[r²SCAN+rVV10] AgMg2AlO4 (I-42m, tetragonal): volume of the conventional unit cell (16 atoms) = 193.2 Å³
[DFT-r2SCAN] Mo2Tc2C3 (C2/m): volume of the conventional unit cell (Z = 2) = 162.7 Å³
[DFT-PBEsol] TaNb2N3 (Amm2): volume of the conventional unit cell = 127.8 Å³, number of atoms in the cell = 12
[HSE06+D3(BJ)] AgYTe2 (R3m, rhombohedral): volume of the conventional unit cell (hexagonal axes, Z = 3) = 401.2 Å³
[r²SCAN+rVV10] SrTa2O6 (Pnma, orthorhombic): volume of the conventional unit cell = 469.4 Å³, number of formula units Z = 4
[PBE+D3(BJ)] Ga4TeSSe2 (P3m1, trigonal): volume of the conventional unit cell = 199.8 Å³, number of atoms in the cell = 8
[MACE-MPA-0 (machine-learned potential)] Fe3NiB2 (Fmm2, orthorhombic): volume of the conventional unit cell (24 atoms) = 215.2 Å³
[DFT-r2SCAN] Cu3As (I4/mmm, tetragonal): volume of the conventional unit cell (8 atoms) = 102.6 Å³, volume per atom = 12.83 Å³
[rev-vdW-DF2] Ge2BiGaTe5 (P3m1): volume of the conventional unit cell (Z = 1) = 262.7 Å³
[DFT (LDA)] LiAlSi (F-43m, cubic): volume of the conventional unit cell = 200.6 Å³, number of atoms in the cell = 12, volume per atom = 16.72 Å³
[r²SCAN+rVV10] Fe3Zn3As4 (P-6m2, hexagonal): volume of the conventional unit cell = 1190 Å³, number of atoms in the cell = 70
[r²SCAN+rVV10] Mg2NiPdSb2 (R3m, rhombohedral): volume of the conventional unit cell (hexagonal axes) = 348.1 Å³, number of formula units Z = 3, volume per atom = 19.34 Å³
[DFT-r2SCAN] CaV2O6 (Pmn21): volume of the conventional unit cell = 242.3 Å³, number of formula units Z = 2, volume per atom = 13.46 Å³
[SevenNet-l3i5 (machine-learned potential)] TiTaPtAl5 (P4/mmm): volume of the conventional unit cell = 127.8 Å³, number of atoms in the cell = 8
[DFT-PBEsol] SrAuAg (P-6m2, hexagonal): volume of the conventional unit cell (3 atoms) = 74.55 Å³
[DFT-r2SCAN] CuRuAl2 (P4/mmm, tetragonal): volume of the conventional unit cell = 157.7 Å³, number of atoms in the cell = 12
[DFT-r2SCAN] CaTaAsO6 (P-31c): volume of the conventional unit cell (Z = 2) = 223.9 Å³
[DFT-r2SCAN] Cs2SeBr6 (Fm-3m, cubic): volume of the conventional unit cell = 1285 Å³, number of formula units Z = 4
[DFT-PBEsol] Pb2GeSe4 (P21/m, monoclinic): volume of the conventional unit cell (Z = 2) = 376.6 Å³
[PBE+D4] Si2P2O (Cmc21, orthorhombic): volume of the conventional unit cell (20 atoms) = 348.5 Å³
[rSCAN] hexagonal ε-NbN (remark: doubtful: differences from other cells or methods may come from unequal k-meshes, smearings or other settings): volume of the conventional unit cell = 88.17 Å³, number of formula units Z = 4
[DFT-r2SCAN] alpha-cristobalite SiO2 (P41212): volume of the conventional unit cell (Z = 4) = 171.8 Å³
[r²SCAN+rVV10] A15 V3Ni: volume of the conventional unit cell (Z = 2) = 99.12 Å³
[DFT-r2SCAN] Mn2Au5Si (Pbam): volume of the conventional unit cell = 267.9 Å³, number of formula units Z = 2
[DFT-r2SCAN] Cd3Mn3S2Se4 (P-3m1, trigonal) (remark: not the ground state): volume of the conventional unit cell = 248.9 Å³, number of formula units Z = 1
[r²SCAN+D3(BJ)] SiSeS (P2/m, monoclinic): volume of the conventional unit cell = 119.1 Å³, number of atoms in the cell = 6
[DFT-PBEsol] FePtPdNi (Pmmm, orthorhombic): volume of the conventional unit cell (4 atoms) = 52.19 Å³, volume per atom = 13.05 Å³
[r²SCAN+rVV10] C17H40N8O10 (C2): volume of the conventional unit cell = 1212 Å³, number of formula units Z = 2
[DFT-PBEsol] Fe2Ir (C2/m, monoclinic) (remark: doubtful: it relaxed to a cell whose proportions differ from the given one's by over 8%): volume of the conventional unit cell = 144.1 Å³, number of formula units Z = 4, volume per atom = 12.01 Å³
[SevenNet-0 (machine-learned potential)] FePtCoNi5 (P4/mmm): volume of the conventional unit cell = 93.14 Å³, number of formula units Z = 1
[SCAN0] CsAlBiH (P3m1): volume of the conventional unit cell (4 atoms) = 118.8 Å³
[DFT-PBEsol] Au4InSb (R3): volume of the conventional unit cell (hexagonal axes) = 353.9 Å³, number of atoms in the cell = 18